Computed values

According to DFT (r2SCAN), orthorhombic Zn3(BO3)(PO4) (space group Pna2_1) has a clamped-ion permittivity ε∞ computed with the r2SCAN functional of 3.18.

According to DFT (r2SCAN), Sc3RuGa2AlGe2 (space group Amm2) has a bulk modulus K of 110 GPa.

At the HISS level, orthorhombic PdPtB (space group Pmn2_1) shows a computed bandgap energy of 0.00 eV.

At the r²SCAN+U level, orthorhombic CaMg14NiO16 (space group Pmmm) shows a mean on-site force constant Φii of Ca of 298 N/m, a mean on-site force constant Φii of Mg of 178 N/m, a mean on-site force constant Φii of Ni of 221 N/m and a mean on-site force constant Φii of O of 192 N/m.

According to DFT (r2SCAN), tetragonal FeCuP (space group P4/nmm) has a (ρλ)_max (worst transport axis) of 84.1 ×10⁻¹⁶ Ω m².

According to DFT (r2SCAN), the (001) surface plane of orthorhombic Co2Sn (space group Cmcm) has a surface formation energy of 0.81 J/m^2.

According to r²SCAN+rVV10, trigonal RaMg2Sb2 (space group P-3m1) has an average QTAIM charge of Ra of 1.35 e, an average QTAIM charge of Mg of 1.54 e and an average QTAIM charge of Sb of -2.22 e.

At the r²SCAN+D4 level, orthorhombic GdScO3 (space group Pnma) (remark: in its own antiferromagnetic order) shows a net magnetic moment μ of 0.00 Bohr magnetons per atom.